[the study of doping limits (r2SCAN, against HSE06's band edges)] Al1 In7 P8 (space group F-43m): p-type doping limit above the VBM = -0.21 eV, n-type pinning energy below the CBM = -0.67 eV